DFT results

Within PET-OMAD-S (machine-learned potential), Ge3SSeTe (space group Cm) is found to have a unit cell volume of 271.9 Å³, a number of formula units Z of 2 and a volume per atom of 22.66 Å³.
Within r²SCAN+U, Br₆Hg₃Te₂U (space group C2/m) is found to have a unit cell volume of 857.3 Å³, a number of formula units Z of 2 and a volume per atom of 35.72 Å³.